DFT results

HSE06 hybrid DFT predicts that SrCo3(CO3)4 (space group R3) has an ion-clamped dielectric constant of 3.01, a refractive index of 1.74, a n_max − n_min of 0.195, a reflectivity below the band gap of 0.072 and an electronic polarizability of 20.4 Å³ per formula unit.

r2SCAN meta-GGA predicts that Fe3Ga2InIr3Ti3 (space group Imm2) has a ρ_calc of 11.52 g/cm3, an avg. NN distance rNN of 2.567 Å, a lattice parameter a of 4.263 Å, a b lattice parameter of 12.78 Å, a lattice constant c of 6.044 Å and an avg. distance from Ga to its 8 NNs of 2.587 Å.

r2SCAN meta-GGA gives Mg3Pt2Ti (space group Fd-3m) a N(EF) including spin-orbit coupling of 0.48 per eV per atom and a cohesive energy including spin-orbit coupling of 4.11 eV/atom.

r2SCAN meta-GGA gives the orthorhombic NiO3Y perovskite(100) surface (slab thickness = 5.5 Å) a VBM depth below vacuum of 5.9 eV.

r2SCAN meta-GGA gives B2H4O4 (space group P21/c) a lattice parameter a of 7.407 Å, a b lattice parameter of 7.648 Å, a lattice constant c of 7.050 Å and an interaxial angle β of 116.18 deg.

r2SCAN meta-GGA predicts that CCa2GaNi2 (space group Immm) has a Ni 3d orbital occupancy per atom of 8.8, a normalized first moment of the occupied Ni 3d projected density of states about EF of -2.33 eV, a Ga 4s orbital occupancy per atom of 1.5, a normalized first moment of the occupied Ga 4s projected density of states about EF of -6.77 eV, a Ga 4p orbital occupancy per atom of 2.9 and a normalized first moment of the occupied Ga 4p projected density of states about EF of -2.46 eV.

r²SCAN+U predicts that RbCrF5 (space group Pmc21) has a shortest Cr–F distance of 1.76 Å and a shortest Rb–F distance of 2.81 Å.

r2SCAN meta-GGA predicts that CuF8Zn2 (space group C2/m) has a C46 of 4.5 GPa.

r2SCAN meta-GGA gives CuO4U (space group P21/c) (remark: without LO-TO splitting) a highest phonon wavenumber at q = 0 (without LO–TO splitting) of 744 cm^-1.

DFT-LDA gives Nb2VPt (space group P42/mmc) (spins ferromagnetic) a near-Fermi-level density of states (DOS, window half-width ≈ 0.4 eV) of 1.179 states/eV per atom and a max. atomic spin moment ms of 0.000 Bohr magnetons.

DFT (PBEsol) gives HfMgO6Sc2 (space group P-6m2) an average electron effective mass of 0.66 m0.

HSE06 hybrid DFT gives IrLiSiTi (space group F-43m) a calculated band gap Eg of 1.8 eV.

r2SCAN meta-GGA predicts that NiP4V3 (space group Pm) has a principal component of the electric field gradient at the nickel site of -1.71 ×10²¹ V/m², a quadrupole asymmetry parameter for nickel of 0.74, an unsigned quadrupole coupling constant (QCC) of Ni of 6.69 MHz and a highest pure quadrupole resonance frequency of nickel of 3.64 MHz.

r²SCAN+rVV10 predicts that GaOSc3 (space group Pm-3m) has an average volume per atom of 16 Å^3/atom.

HSE06 hybrid DFT predicts that SrBi2ZrO6 (space group R3) has a calculated direct band gap of 4.28 eV, a calculated SOC-corrected band gap of 3.53 eV and a calculated minimum direct band gap with spin-orbit coupling of 3.55 eV.

HSE06 hybrid DFT predicts that Ge on Ti's site in amorphous TiO2 (remark: this method failed its lab check; a learned potential made the glass; the carrier often lies away from the defect) has a site-to-site standard deviation of the ε(+1/0) transition level relative to the valence band maximum of 0.16 eV and a site-to-site standard deviation of the ε(0/-1) transition level relative to the valence band maximum of 0.09 eV.

r²SCAN+rVV10 predicts that I-42d ZnSnP2(110) deposited on I-42d ZnSiAs2(110) (remark: not checked against measurements) has a valence-band edge of the film above that of the substrate of -0.15 eV and a conduction-band edge of the film above that of the substrate of -0.19 eV.

r²SCAN+rVV10 gives ordered CdTe0.2Se0.8 (space group I-4) a G of 14 GPa and a Young's modulus of 39 GPa.

HSE06+BSE gives AlClS (space group C2/m) a binding energy of the lowest zero-momentum exciton of 0.704 eV and a refractive index at 589 nm including excitonic effects of 2.080.

r²SCAN+D3(BJ) gives CaGeMg (space group P-62m) (uniaxially strained by +0.8% along [0001]) a strain energy of 0.420 meV/atom and a uniaxial tensile stress (negative in compression) of 0.810 GPa.

r²SCAN+rVV10 gives As3Ca2Sn2 (space group C2/m) a product of resistivity and electron mean free path along the least favourable axis of 119 ×10⁻¹⁶ Ω m².

HSE06 hybrid DFT predicts that a native arsenic interstitial in As2CaO6 (space group P-31m) has an acceptor level (0/−) above Ev of 5.06 eV and an acceptor level (0/−) below Ec of 0.65 eV.

r²SCAN+rVV10 shifted to the HSE06 gap gives C9H13N5O6 (space group P-1) a principal refractive index at 589 nm (24° from a) of 1.54, a refractive index at 589 nm in a direction 20° from the b axis of 1.94 and a refractive index (589 nm, 33° from c) of 2.29.

r²SCAN+U predicts that NiCo2O4 (space group Imma) has a C44 of 93.2 GPa, a C55 of 95.4 GPa and a C66 of -0.4 GPa.